crystal; space group; system; functional; remark; result; experiment
GaBr₂I; P1̄, #2; at 8 GPa; PET-MAD-S 1.6+D3(BJ) (machine-learned potential); -; lowest optical phonon at the zone centre (negative if imaginary) 41.92 cm⁻¹; -
Ga4N3P; P-43m; -; DFT-PBEsol; -; "lowest optical phonon at the zone centre (negative if imaginary) 149.0 cm⁻¹; mean lattice thermal conductivity at 300 K 51.90 W/(m K); mean lattice thermal conductivity at 300 K with a single isotope of each element 54.98 W/(m K)"; -
Zn₄Ag₂Rh; I4/mmm, #139; -; PET-OMat-S (machine-learned potential); -; lowest optical phonon at the zone centre (negative if imaginary) 35.91 cm⁻¹; -
TiPdAu2; Pmmn; -; DFT-PBEsol; -; "lowest optical phonon at the zone centre (negative if imaginary) 65.52 cm⁻¹; electron-phonon coupling constant λ 0.208; electrons' mean free path at 300 K 8.314 nm"; -
AuNb₇; P4/mmm, #123; -; DFT-PBEsol; -; lowest optical phonon at the zone centre (negative if imaginary) 93.23 cm⁻¹; -
PtRuTiHfSb₂; Cc, #9; +0.8% uniaxial strain along [010]; DFT-PBEsol; -; lowest optical phonon at the zone centre (negative if imaginary) 92.69 cm⁻¹; -
IrHfSb; F4̄3m, #216; on the lattice of TiIrSb; DFT (LDA); -; lowest optical phonon at the zone centre (negative if imaginary) 189.4 cm⁻¹; -
HgNi₄Hf; F4̄3m, #216; -; hybrid DFT (HSE06); -; lowest optical phonon at the zone centre (negative if imaginary) 110.8 cm⁻¹; -
ilmenite-type zinc metasilicate; R3̄, #148; -; DFT (r2SCAN); -; "lowest optical phonon at the zone centre (negative if imaginary) 147.6 cm⁻¹; mean lattice thermal conductivity at 300 K 12.79 W/(m K); lattice thermal conductivity across the c axis at 300 K 14.75 W/(m K); mean lattice thermal conductivity at 300 K with a single isotope of each element 13.10 W/(m K)"; -
AlGaO₃; P2₁/m, #11; -; DFT-PBEsol; -; lowest optical phonon at the zone centre (negative if imaginary) 108.9 cm⁻¹; -
Cu₂Br₃Cl; Pm, #6; -; r2SCAN+D3(BJ); doubtful; lowest optical phonon at the zone centre (negative if imaginary) 47.60 cm⁻¹; -
AlNiCrTi; F4̄3m, #216; -; hybrid DFT (HSE06); -; lowest optical phonon at the zone centre (negative if imaginary) 146.9 cm⁻¹; -
Cd₄S₃Te; Cmmm, #65; -; DFT-PBEsol; -; lowest optical phonon at the zone centre (negative if imaginary) -60.38 cm⁻¹; -
SbB3N4; Cm; -; r2SCAN+rVV10; -; lowest optical phonon at the zone centre (negative if imaginary) 101.3 cm⁻¹; -
YPd; Cmcm; +2.4% uniaxial strain along [010], other dimensions held; DFT (r2SCAN); -; lowest optical phonon at the zone centre (negative if imaginary) 89.57 cm⁻¹; -
lanthanum fluorosulfide; R3̄m, #166; -; DFT (r2SCAN); -; "lowest optical phonon at the zone centre (negative if imaginary) 35.00 cm⁻¹; mean electronic relative permittivity 4.324; long-wavelength refractive index (mean over directions) 2.079; birefringence (extraordinary less ordinary index) 0.033"; LaSF (tetragonal, PbFCl type, P4/nmm): refractive index 2.06 (least principal value, immersion)